Calculated properties

1. ScTe5 [Cm]: r2SCAN+rVV10 C11 83.5 GPa, C12 25.5 GPa, C13 5.7 GPa, C22 69.2 GPa, C23 11.2 GPa, C33 50.6 GPa
2. orthorhombic Pr2NiO4 [Cmce, #64]: r2SCAN+U C44 74.3 GPa, C55 108 GPa, C66 70.5 GPa
3. AuTeI [P2_1/c, #14]: r2SCAN+rVV10 C46 -4.2 GPa
4. ZrMn2BC [Cmcm, #63]: r2SCAN C44 117 GPa, C55 168 GPa, C66 104 GPa
5. MnAlTeO6 [C2/c, #15]: r2SCAN+U C46 2.3 GPa
6. C9H14O4S [P-1, #2]: r2SCAN+rVV10 C24 -3.8 GPa, C25 2.5 GPa, C26 1.0 GPa, C34 2.2 GPa, C35 4.1 GPa, C36 -0.4 GPa
7. SrMoO4 [P2_1/c, #14]: r2SCAN C11 106 GPa, C12 19.1 GPa, C13 27.7 GPa, C22 112 GPa, C23 38.6 GPa, C33 106 GPa
8. Ca4Au5Ga3 [Cm, #8]: r2SCAN C44 27.3 GPa, C55 28.7 GPa, C66 25.4 GPa, C15 -6.0 GPa, C25 -14.8 GPa, C35 -6.1 GPa
9. Ca5NbN5 [Cm, #8]: r2SCAN C46 6.0 GPa
10. C24H32CuN4O6 [P-1, #2]: r2SCAN+rVV10 C45 2.6 GPa, C46 -3.1 GPa, C56 0.8 GPa
11. CuAu6Zn5 [Cmmm, #65]: r2SCAN C44 53.9 GPa, C55 56.2 GPa, C66 3.1 GPa
12. Y4AlN3 [P63/mmc]: r2SCAN C11 237 GPa, C12 69.0 GPa, C13 58.8 GPa, C33 231 GPa, C44 78.4 GPa
13. Ca2V2O7(O2) [C2/c, #15]: r2SCAN C44 12.6 GPa, C55 15.0 GPa, C66 16.7 GPa, C15 9.8 GPa, C25 -0.9 GPa, C35 3.3 GPa
14. Sr3In2P4 [Pnnm]: r2SCAN+rVV10 C11 53.3 GPa, C12 32.0 GPa, C13 32.2 GPa, C22 104 GPa, C23 37.4 GPa, C33 113 GPa
15. Sr2Al [C2/m, #12]: r2SCAN C11 33.5 GPa, C12 7.5 GPa, C13 12.1 GPa, C22 48.7 GPa, C23 10.5 GPa, C33 31.0 GPa
16. SrAg2RuF8 [P2/m, #10]: r2SCAN C44 15.3 GPa, C55 14.4 GPa, C66 20.3 GPa, C15 -9.5 GPa, C25 -4.8 GPa, C35 -11.5 GPa
17. Sr3CrTi2O9 [C2/m, #12]: r2SCAN+U C46 -0.1 GPa
18. Pr2Ni3Ge5 [Ibam, #72]: r2SCAN C11 199 GPa, C12 86.0 GPa, C13 76.3 GPa, C22 176 GPa, C23 69.3 GPa, C33 184 GPa
19. Ca2MgRh2In3 [Cm, #8]: r2SCAN C46 2.3 GPa
20. MgCrPd6 [P4/mmm, #123]: r2SCAN C11 194 GPa, C12 136 GPa, C13 134 GPa, C33 194 GPa, C44 79.3 GPa, C66 80.4 GPa
21. BaAgGa2Ge [Imm2, #44]: r2SCAN C11 91.6 GPa, C12 36.8 GPa, C13 44.4 GPa, C22 88.7 GPa, C23 37.2 GPa, C33 92.4 GPa
22. Rh4Ge3P [Pm]: r2SCAN C11 348 GPa, C12 119 GPa, C13 123 GPa, C22 226 GPa, C23 150 GPa, C33 281 GPa
23. ZrTaS4 [P2/m, #10]: r2SCAN+rVV10 C46 -4.9 GPa
24. C10H12S4 [P-1, #2]: r2SCAN+rVV10 C24 1.3 GPa, C25 4.4 GPa, C26 -1.8 GPa, C34 0.4 GPa, C35 1.2 GPa, C36 2.2 GPa